DFT results

When SrMgGe [P4/nmm] is calculated with r²SCAN, the Fermi-level DOS projected onto Sr 4d orbitals (per eV per Sr atom) is 0.011, the Fermi-level DOS projected onto Ge 4s orbitals (per eV per Ge atom) is 0.00 and the Fermi-level DOS projected onto Ge 4p orbitals (per eV per Ge atom) is 0.042.